{"formula": "Y₂Rh₅InGa₂", "sg": "No. 127", "xc": "DFT-r2SCAN", "reflectivity for light of wavelength 450 nm [%]": 44, "reflectivity for light of wavelength 550 nm [%]": 56, "reflectivity for light of wavelength 633 nm [%]": 59, "reflectivity for light of wavelength 650 nm [%]": 60}
{"formula": "Sc₃Hf₂Zr₃", "sg": "No. 71", "xc": "DFT-r2SCAN", "reflectivity for light of wavelength 450 nm [%]": 47, "reflectivity for light of wavelength 550 nm [%]": 52, "reflectivity for light of wavelength 633 nm [%]": 60, "reflectivity for light of wavelength 650 nm [%]": 61}
{"formula": "TbNiIn", "sg": "No. 189", "xc": "DFT-r2SCAN", "reflectivity for light of wavelength 450 nm [%]": 51, "reflectivity for light of wavelength 550 nm [%]": 56, "reflectivity for light of wavelength 633 nm [%]": 52, "reflectivity for light of wavelength 650 nm [%]": 52}
{"formula": "Ca₂Pt₅Ge₃", "sg": "No. 72", "xc": "DFT-r2SCAN", "reflectivity for light of wavelength 450 nm [%]": 47, "reflectivity for light of wavelength 550 nm [%]": 50, "reflectivity for light of wavelength 633 nm [%]": 56, "reflectivity for light of wavelength 650 nm [%]": 56}
{"formula": "Sr3Cu4Al2", "sg": "C2/m", "xc": "DFT-r2SCAN", "reflectivity for light of wavelength 450 nm [%]": 59, "reflectivity for light of wavelength 550 nm [%]": 66, "reflectivity for light of wavelength 633 nm [%]": 67, "reflectivity for light of wavelength 650 nm [%]": 67}
{"formula": "Mg₂IrCu", "sg": "No. 123", "xc": "DFT-r2SCAN", "reflectivity for light of wavelength 450 nm [%]": 55, "reflectivity for light of wavelength 550 nm [%]": 63, "reflectivity for light of wavelength 633 nm [%]": 70, "reflectivity for light of wavelength 650 nm [%]": 71}
{"formula": "SrLaMgIn", "sg": "No. 99", "xc": "DFT-r2SCAN", "reflectivity for light of wavelength 450 nm [%]": 55, "reflectivity for light of wavelength 550 nm [%]": 59, "reflectivity for light of wavelength 633 nm [%]": 59, "reflectivity for light of wavelength 650 nm [%]": 60}
{"formula": "PdCu2Ag", "sg": "P4/mmm", "xc": "DFT-r2SCAN", "reflectivity for light of wavelength 450 nm [%]": 54, "reflectivity for light of wavelength 550 nm [%]": 60, "reflectivity for light of wavelength 633 nm [%]": 64, "reflectivity for light of wavelength 650 nm [%]": 65}
{"formula": "Ni₇AsP₂", "sg": "No. 139", "xc": "DFT-r2SCAN", "reflectivity for light of wavelength 450 nm [%]": 47, "reflectivity for light of wavelength 550 nm [%]": 53, "reflectivity for light of wavelength 633 nm [%]": 56, "reflectivity for light of wavelength 650 nm [%]": 56}
{"formula": "SrCaZnSi3", "sg": "Fmmm", "xc": "DFT-r2SCAN", "reflectivity for light of wavelength 450 nm [%]": 46, "reflectivity for light of wavelength 550 nm [%]": 30, "reflectivity for light of wavelength 633 nm [%]": 28, "reflectivity for light of wavelength 650 nm [%]": 28}
{"formula": "WRhPt₂", "sg": "No. 59", "xc": "DFT-r2SCAN", "reflectivity for light of wavelength 450 nm [%]": 65, "reflectivity for light of wavelength 550 nm [%]": 64, "reflectivity for light of wavelength 633 nm [%]": 62, "reflectivity for light of wavelength 650 nm [%]": 61}
{"formula": "Mg2ZnSi", "sg": "Amm2", "xc": "DFT-r2SCAN", "reflectivity for light of wavelength 450 nm [%]": 55, "reflectivity for light of wavelength 550 nm [%]": 54, "reflectivity for light of wavelength 633 nm [%]": 50, "reflectivity for light of wavelength 650 nm [%]": 49}
{"formula": "PdPtZn₃Sn₂", "sg": "No. 194", "xc": "DFT-r2SCAN", "reflectivity for light of wavelength 450 nm [%]": 59, "reflectivity for light of wavelength 550 nm [%]": 59, "reflectivity for light of wavelength 633 nm [%]": 62, "reflectivity for light of wavelength 650 nm [%]": 63}
{"formula": "CaPdSi₂", "sg": "No. 71", "xc": "DFT-r2SCAN", "reflectivity for light of wavelength 450 nm [%]": 47, "reflectivity for light of wavelength 550 nm [%]": 50, "reflectivity for light of wavelength 633 nm [%]": 50, "reflectivity for light of wavelength 650 nm [%]": 50}
{"formula": "NiThI", "sg": "No. 12", "xc": "r2SCAN+rVV10", "reflectivity for light of wavelength 450 nm [%]": 32, "reflectivity for light of wavelength 550 nm [%]": 35, "reflectivity for light of wavelength 633 nm [%]": 31, "reflectivity for light of wavelength 650 nm [%]": 30}
{"formula": "BaLa2Mg", "sg": "P4mm", "xc": "DFT-r2SCAN", "reflectivity for light of wavelength 450 nm [%]": 60, "reflectivity for light of wavelength 550 nm [%]": 62, "reflectivity for light of wavelength 633 nm [%]": 65, "reflectivity for light of wavelength 650 nm [%]": 64}
{"formula": "Zr₅AlSn₃", "sg": "No. 193", "xc": "DFT-r2SCAN", "reflectivity for light of wavelength 450 nm [%]": 44, "reflectivity for light of wavelength 550 nm [%]": 49, "reflectivity for light of wavelength 633 nm [%]": 51, "reflectivity for light of wavelength 650 nm [%]": 50}
{"formula": "La5RuTe4", "sg": "I4/m", "xc": "r2SCAN+rVV10", "reflectivity for light of wavelength 450 nm [%]": 35, "reflectivity for light of wavelength 550 nm [%]": 34, "reflectivity for light of wavelength 633 nm [%]": 30, "reflectivity for light of wavelength 650 nm [%]": 29}
{"formula": "AuSn₂Sb", "sg": "No. 160", "xc": "r2SCAN+rVV10", "reflectivity for light of wavelength 450 nm [%]": 73, "reflectivity for light of wavelength 550 nm [%]": 73, "reflectivity for light of wavelength 633 nm [%]": 76, "reflectivity for light of wavelength 650 nm [%]": 76}
{"formula": "Zr₂V₃Mn", "sg": "No. 166", "xc": "DFT-r2SCAN", "reflectivity for light of wavelength 450 nm [%]": 55, "reflectivity for light of wavelength 550 nm [%]": 60, "reflectivity for light of wavelength 633 nm [%]": 65, "reflectivity for light of wavelength 650 nm [%]": 65}
{"formula": "Pt₆AgB₃", "sg": "No. 8", "xc": "DFT-r2SCAN", "reflectivity for light of wavelength 450 nm [%]": 53, "reflectivity for light of wavelength 550 nm [%]": 54, "reflectivity for light of wavelength 633 nm [%]": 58, "reflectivity for light of wavelength 650 nm [%]": 59}
{"formula": "LaPd₄Au₂", "sg": "No. 139", "xc": "DFT-r2SCAN", "reflectivity for light of wavelength 450 nm [%]": 49, "reflectivity for light of wavelength 550 nm [%]": 52, "reflectivity for light of wavelength 633 nm [%]": 55, "reflectivity for light of wavelength 650 nm [%]": 55}
{"formula": "YAgZn", "sg": "No. 12", "xc": "DFT-r2SCAN", "reflectivity for light of wavelength 450 nm [%]": 47, "reflectivity for light of wavelength 550 nm [%]": 54, "reflectivity for light of wavelength 633 nm [%]": 66, "reflectivity for light of wavelength 650 nm [%]": 67}
{"formula": "YbHfRh₂", "sg": "No. 123", "xc": "DFT-r2SCAN", "reflectivity for light of wavelength 450 nm [%]": 36, "reflectivity for light of wavelength 550 nm [%]": 47, "reflectivity for light of wavelength 633 nm [%]": 53, "reflectivity for light of wavelength 650 nm [%]": 54}
{"formula": "Ni₂Pt₂Zn₃", "sg": "No. 12", "xc": "DFT-r2SCAN", "reflectivity for light of wavelength 450 nm [%]": 55, "reflectivity for light of wavelength 550 nm [%]": 60, "reflectivity for light of wavelength 633 nm [%]": 63, "reflectivity for light of wavelength 650 nm [%]": 63}
{"formula": "Ag₄Au₃In₂", "sg": "No. 2", "xc": "DFT-r2SCAN", "reflectivity for light of wavelength 450 nm [%]": 73, "reflectivity for light of wavelength 550 nm [%]": 77, "reflectivity for light of wavelength 633 nm [%]": 77, "reflectivity for light of wavelength 650 nm [%]": 78}
{"formula": "Ta₅Nb₄W", "sg": "No. 123", "xc": "DFT-r2SCAN", "reflectivity for light of wavelength 450 nm [%]": 49, "reflectivity for light of wavelength 550 nm [%]": 46, "reflectivity for light of wavelength 633 nm [%]": 50, "reflectivity for light of wavelength 650 nm [%]": 53}
{"formula": "La₂Pd₄Ga₅", "sg": "No. 69", "xc": "DFT-r2SCAN", "reflectivity for light of wavelength 450 nm [%]": 45, "reflectivity for light of wavelength 550 nm [%]": 52, "reflectivity for light of wavelength 633 nm [%]": 54, "reflectivity for light of wavelength 650 nm [%]": 54}
{"formula": "Sc4C2TeSe", "sg": "P-6m2", "xc": "DFT-r2SCAN", "reflectivity for light of wavelength 450 nm [%]": 32, "reflectivity for light of wavelength 550 nm [%]": 43, "reflectivity for light of wavelength 633 nm [%]": 37, "reflectivity for light of wavelength 650 nm [%]": 36}
{"formula": "Ba₂Pt₃CuSn₄", "sg": "No. 115", "xc": "DFT-r2SCAN", "reflectivity for light of wavelength 450 nm [%]": 42, "reflectivity for light of wavelength 550 nm [%]": 60, "reflectivity for light of wavelength 633 nm [%]": 63, "reflectivity for light of wavelength 650 nm [%]": 63}
{"formula": "EuZn", "sg": "Pm-3m", "xc": "DFT-r2SCAN", "reflectivity for light of wavelength 450 nm [%]": 48, "reflectivity for light of wavelength 550 nm [%]": 46, "reflectivity for light of wavelength 633 nm [%]": 51, "reflectivity for light of wavelength 650 nm [%]": 53}
{"formula": "ScRuRhGa", "sg": "No. 216", "xc": "DFT-r2SCAN", "reflectivity for light of wavelength 450 nm [%]": 38, "reflectivity for light of wavelength 550 nm [%]": 47, "reflectivity for light of wavelength 633 nm [%]": 50, "reflectivity for light of wavelength 650 nm [%]": 50}